First-principles data

Q: What does r²SCAN give for monoclinic Ba2Ir2Ga2B in C2/m?
A: The cell volume (14 atoms) is 334.6 Å³.

Q: What does r2SCAN+SOC give for RbAgC2 in P4/mmm?
A: The volume of the conventional unit cell (4 atoms) is 107.0 Å³.

Q: What does r²SCAN give for triclinic LiAg2SbSeS3 in P1?
A: The unit cell volume is 192.6 Å³, the number of formula units Z is 1 and the volume per atom is 24.08 Å³.

Task: estimate the r²SCAN result for tetragonal Ag2BeSiTe4 in I-4.
Answer: unit-cell volume (Z = 2) 449.1 Å³